DFT results

Compound & Symmetry & Theory & Lowest zone-centre optic mode frequency (negative when imaginary) [cm^-1] \\
\hline
KBC & P-6m2 & PET-OMat-S (machine-learned potential) & 147.0 \\